Within DFT-r2SCAN, the scandium tin antimonide Sc5Sn2Sb (space group I4/mcm, No. 140) is found to have a number of electrons per f.u. not assigned to any atom of 0.32.
Within DFT-r2SCAN, Y5Ga2Bi intermetallic (space group I4/mcm, No. 140) is found to have a number of electrons per f.u. not assigned to any atom of 0.27.
NdSm2Tb5 intermetallic (space group Pbam, No. 55) was studied in DFT-r2SCAN, where its number of electrons per f.u. not assigned to any atom equals 0.02.
Within DFT-r2SCAN, Ba5Au3 intermetallic (space group I4/mcm, No. 140) is found to have a number of electrons per f.u. not assigned to any atom of 0.06.
Within DFT-r2SCAN, Sr12Ga6Sn (space group Im-3) is found to have a number of electrons per f.u. not assigned to any atom of 1.47.
Within r2SCAN+rVV10, Cs6I5 (space group C2/m) is found to have a number of electrons per f.u. not assigned to any atom of 0.42.
Within DFT-r2SCAN, HoMgSn intermetallic (space group I4/mmm, No. 139) is found to have a number of electrons per f.u. not assigned to any atom of 0.05.
Within DFT-r2SCAN, Zr7Ta intermetallic (space group Fm-3m, No. 225) is found to have a number of electrons per f.u. not assigned to any atom of 0.14.